DFT results

| crystal | symmetry | functional | enthalpy of mixing ΔH<sub>mix</sub> from the Fm-3m end members KCl and CsCl [meV atom⁻¹] |
|---|---|---|---|
| ordered Cs<sub>0.5</sub>K<sub>0.5</sub>Cl | #123 | PBE | 38.36 |